Computed values

the RPA on the bulk modulus (on r²SCAN's orbitals) run on MgNi2Si2 [I4/mmm] finished: bulk modulus by the RPA = 121 GPa